PBEsol run on Th3As2Se (Immm, orthorhombic) finished: cell volume V (Z = 2) = 311.4 Å³, volume per atom = 25.95 Å³